We ran HSE06 on a vacancy on the Ga sublattice in ZnGaAlO4 (space group Imma, orthorhombic) and found that its (-2/-3) charge transition level above the VBM is 2.32 eV and its (-2/-3) charge transition level below the CBM is 2.78 eV.

When an In-on-Se antisite defect in tetragonal silver indium diselenide is calculated with r2SCAN+rVV10 with HSE06 band edges, the (+2/+1) charge transition level above the VBM is 0.02 eV, the (+2/+1) charge transition level below the CBM is 0.91 eV, the (+1/0) charge transition level above the VBM is 0.83 eV and the (+1/0) charge transition level below the CBM is 0.10 eV.

We ran r2SCAN with HSE06 band edges on N replacing O in rubidium niobate (RbNbO3) (space group P4mm, tetragonal) (site 2c at 0.5 0 0.6) and found that its (0/-1) charge transition level above the VBM is 1.52 eV and its (0/-1) charge transition level below the CBM is 1.54 eV.

When N replacing O in NiAs-type barium monoxide is calculated with HSE06, the (0/-1) charge transition level above the VBM is 2.12 eV and the (0/-1) charge transition level below the CBM is 1.69 eV.

When Cl on O's site in Bi2TeO6 (space group P21/c) (site 4e at 0.26 0.78 0.1) is calculated with HSE06, the (+1/-1) charge transition level above the VBM is 3.00 eV and the (+1/-1) charge transition level below the CBM is 1.92 eV.

We ran r2SCAN with HSE06 band edges on Ta replacing Hf in K2HfH6 (space group P-62m, hexagonal) and found that its (+1/0) charge transition level above the VBM is 3.97 eV, its (+1/0) charge transition level below the CBM is 0.91 eV, its (0/-1) charge transition level above the VBM is 4.35 eV and its (0/-1) charge transition level below the CBM is 0.53 eV.

When La vacancy in La3CoWO6S3 (space group P63/m) is calculated with r2SCAN with HSE06 band edges (remark: further charges may be stable), the (+1/-2) charge transition level above the VBM is 0.36 eV, the (+1/-2) charge transition level below the CBM is 1.61 eV, the (-2/-3) charge transition level above the VBM is 0.91 eV and the (-2/-3) charge transition level below the CBM is 1.06 eV.

When a Te-on-Zn antisite defect in Zn2TeSe (space group P-4m2, tetragonal) is calculated with DD-RSH-CAM (remark: further charges may be stable), the (+2/+1) charge transition level above the VBM is 0.35 eV, the (+2/+1) charge transition level below the CBM is 2.09 eV, the (+1/0) charge transition level above the VBM is 0.76 eV, the (+1/0) charge transition level below the CBM is 1.67 eV, the (0/-2) charge transition level above the VBM is 1.83 eV and the (0/-2) charge transition level below the CBM is 0.60 eV.